Computed values

With PET-OMAD-S (machine-learned potential), we obtain for ScInAl2N4 [R-3m] (-3.6% biaxial strain in the (0001) plane) a strain energy Es of 46.70 meV/atom and an average in-plane normal stress (+ tensile, − compressive) of -22.05 GPa.

With DFT-r2SCAN, we obtain for La2MnPt7P3 [I-4m2] an average QTAIM charge of La of 1.70 e, an average QTAIM charge of Mn of 1.12 e, an average QTAIM charge of Pt of -0.56 e and an average QTAIM charge of P of -0.20 e.

Calculations on I41md NbP (001) on top of Im-3m Nb (100) with r2SCAN+rVV10 yield a shortest interatomic distance across the interface of 2.70 Å.

With DFT-r2SCAN, we obtain for CaMnPdAs2 [I-4m2] an EFG Vzz (Ca) of -0.28 ×10²¹ V/m², an EFG asymmetry parameter η at the Ca site of 0.00, a Ca quadrupolar coupling constant CQ (absolute value) of 0.277 MHz, a highest-frequency Ca NQR line of 0.059 MHz, an EFG Vzz (Mn) of 0.61 ×10²¹ V/m² and an EFG asymmetry parameter η at the Mn site of 0.00.

Calculations on electron carriers in Sb2SeS2 [Pnma] with r2SCAN with spin–orbit coupling (remark: The undoped crystal's own electrons and holes change the coefficient by 10 μV/K or more up to 10¹⁸ per cm³ at 600 K and up to 10¹⁹ at 900 K, and the second set's often at heavier doping and lower temperature too. Those values hang on the gap, and on giving electrons and holes the same relaxation time. r2SCAN usually makes a gap too narrow. HSE06 gives these bands a gap of 0.73 eV) yield a thermoelectric power (TEP) at 300 K with doping of 1e+18 per cubic centimetre of -526 μV/K, a thermoelectric power (TEP) at 300 K with doping of 1e+19 per cubic centimetre of -334 μV/K, a thermoelectric power (TEP) at 300 K with doping of 1e+20 per cubic centimetre of -179 μV/K and a thermoelectric power (TEP) at 300 K with doping of 1e+21 per cubic centimetre of -41 μV/K.

With DFT-r2SCAN, we obtain for K3NaMn2Cl9 [P-3m1] a magnetic Curie temperature of 250 K, a magnetic transition temperature (MFA) of 486 K, a Curie–Weiss temperature of 486 K and a bandwidth of the spin-wave dispersion of 99 meV.

Calculations on La12Ni5Zn [Immm] with DFT-r2SCAN yield a mean atomic volume of 28.4 Å³ per atom.

Calculations on the (011) surface of copper(I) sulfate (Cu2SO4) [Fddd] (top layer Cu, then O, from the bulk band edges) with r2SCAN+rVV10 yield a conduction band minimum below the vacuum level of 3.64 eV.